DFT results

Compound  Symmetry  Functional  Remark  Result
InPbSb  R3m  PBEsol  -  mean density of states in a window of roughly ±0.2 eV centred on EF 0.412 states/eV per atom
BaCa2PtO5  Immm  r²SCAN  has imaginary modes  electronic contribution to the dielectric constant 4.81; n 2.19; birefringence 0.133; below-gap reflectance 0.140; electronic polarizability 16.9 Å³ per formula unit; highest polar LO phonon frequency 818 cm-1